First-principles data

According to PBE+U, lithium manganese iron oxide (LiMn₃Fe₄O₁₂) in Im3̄, #204 (remark: another spin order may be lower) has a total magnetic moment of 30.0 μB per formula unit.
At the r2SCAN+rVV10 level, Zn₃Ge₂Te₅ in Cm, #8 shows a total magnetic moment of 0.00 μB per formula unit.
According to r2SCAN+rVV10, holmium nickel boride (HoNi₂B) in P6₄22, #181 (remark: 4f moments left out) has a total magnetic moment of 0.00 μB per formula unit.
At the r2SCAN meta-GGA level, Sr2PbZrO6 in P21/c shows a total magnetic moment of 0.00 μB per formula unit.